[r2SCAN+rVV10] AgBaAsTe₃ [P2₁/m, #11]: electron mass (along b) = 0.12 m_e, electron mass (at 2° from a) = 0.50 m_e, electron mass (at 2° from the normal to the ab plane) = 5.2 m_e
[r2SCAN] amorphous Si48B30Al22 oxynitride with 35% N (remark: a learned potential made the glass): static dielectric constant = 5.953